{"compound": "monoclinic AgZnInS3", "space_group": "Cm", "system": "at the lattice parameters of AgCdInS3", "method": "r²SCAN", "lowest Γ-point phonon frequency excluding acoustic modes (imaginary reported as negative) [cm⁻¹]": 45.04}